Task: estimate the r²SCAN result for Sc5InGe2 [I4/mcm].
Answer: unit cell volume (Z = 4) 689.3 Å³

Task: estimate the PET-OMat-S (machine-learned potential) result for In3GaAs3Bi [Amm2].
Answer: unit cell volume (16 atoms) 491.4 Å³

Q: What does EAM (force field) give for Fe2Ni3Cu [P4/mmm]?
A: The unit cell volume (Z = 1) is 68.15 Å³ and the volume per atom is 11.36 Å³.

Q: What does GGA-PBE give for β-Nb2N?
A: The unit cell volume is 122.0 Å³ and the number of atoms in the cell is 9.